K₃Bi₃Te₂SSe₃ in Cm was studied in PBEsol, where its conventional cell volume (24 atoms) equals 751.2 Å³.
HfWMn4 in P-3m1 was studied in vdW-DF3-opt1, where its unit-cell volume equals 153.2 Å³ and its number of atoms in the cell equals 12.
Within r²SCAN+SOC, HfTaGe₄ in C2/m is found to have a unit cell volume (12 atoms) of 203.9 Å³.
MoN₂ in Fd3̄m was studied in PBEsol, where its unit-cell volume (Z = 8) equals 608.6 Å³ and its volume per atom equals 25.36 Å³.
Within PBE, MgGeN₂ in R3m is found to have a volume of the conventional unit cell (hexagonal axes, 12 atoms) of 149.2 Å³ and a volume per atom of 12.43 Å³.
NiAs-type MgSe in P63/mmc was studied in r²SCAN+rVV10, where its cell volume (Z = 2) equals 81.17 Å³.
Within r²SCAN, K₂Pt₂In in C2/m is found to have a cell volume of 269.7 Å³ and a number of formula units Z of 2.
Within r²SCAN+rVV10, In₅SnSb₃Te in P1 is found to have a unit-cell volume of 352.5 Å³ and a number of atoms in the cell of 10.
Within r²SCAN, Mo₃Ru₂Ni in P6̄m2 is found to have a unit cell volume of 84.58 Å³, a number of atoms in the cell of 6 and a volume per atom of 14.10 Å³.
Li₅TcO₆ in C2/m was studied in r²SCAN+rVV10, where its conventional cell volume equals 199.9 Å³ and its number of atoms in the cell equals 24.
Within rev-vdW-DF2, SnMoTe₄ in P2/m is found to have a conventional cell volume (Z = 1) of 172.4 Å³ and a volume per atom of 28.73 Å³.
LiC₈I in P3 was studied in r²SCAN+rVV10, where its volume of the unit cell (Z = 3) equals 390.3 Å³.
AgSnSi₂Te₄ in P2/m was studied in SevenNet-l3i5 (machine-learned potential), where its conventional cell volume (Z = 1) equals 213.9 Å³ and its volume per atom equals 26.74 Å³.
AuCuSn₂ in Pnnm was studied in PBE, where its conventional cell volume equals 173.3 Å³ and its number of atoms in the cell equals 8.
Ti2CO in I41/amd was studied in PBEsol, where its cell volume V equals 155.8 Å³ and its number of atoms in the cell equals 16.
Within r²SCAN+rVV10, Ta2ReSeS5 in Cm is found to have a cell volume V of 344.0 Å³, a number of atoms in the cell of 18 and a volume per atom of 19.11 Å³.
Within PBEsol, Ti₈Al₂BiSb in P1̄ is found to have a unit cell volume of 206.6 Å³ and a number of formula units Z of 1.
NiAlSb in F4̄3m was studied in r²SCAN, where its unit-cell volume equals 206.7 Å³ and its number of formula units Z equals 4.
Within PBEsol, Ba₄TiTa₃O₁₂ in P4/mmm is found to have a volume of the unit cell of 265.8 Å³, a number of atoms in the cell of 20 and a volume per atom of 13.29 Å³.
Within HSE06, CaGe₂S₃ in I4/mmm is found to have a conventional cell volume of 252.6 Å³ and a number of formula units Z of 2.
Within r²SCAN, Ba₂SrBi₂ in P3̄m1 is found to have a cell volume V (5 atoms) of 225.6 Å³.
Ta₃NbAs₄ in C2 was studied in PET-OMat-S (machine-learned potential), where its unit cell volume equals 283.1 Å³ and its number of formula units Z equals 2.
Within r²SCAN+rVV10, Ca₂TeSe in P6̄m2 is found to have a cell volume of 116.5 Å³ and a number of formula units Z of 1.
Within PET-MAD-S 1.6 (machine-learned potential), CaLa2Zn in P4mm is found to have a unit cell volume of 126.9 Å³, a number of atoms in the cell of 4 and a volume per atom of 31.72 Å³.